Calculations on the niobium tungsten sulfide NbW3S8 (space group #25) with r2SCAN+rVV10 yield a field gradient Vzz (Nb) of -6.01 ×10²¹ V/m², a field gradient's asymmetry (Nb) of 0.03, a quadrupole coupling size (Nb) of 46.5 MHz and a highest NQR line (Nb) of 7.75 MHz.

With r²SCAN, we obtain for Nb12MnAl3 (space group Pmmm) a volume of 17.3 Å³ per atom.

With r²SCAN, we obtain for the sodium barium nickel hydride NaBaNiH3 (space group #194) a mean Bader charge (Na) of 0.81 e, a mean Bader charge (Ba) of 1.22 e, a mean Bader charge (Ni) of -0.23 e and a mean Bader charge (H) of -0.60 e.

With r2SCAN+SOC, we obtain for W4SiGe7 (space group #44) a volume of 14.9 Å³ per atom.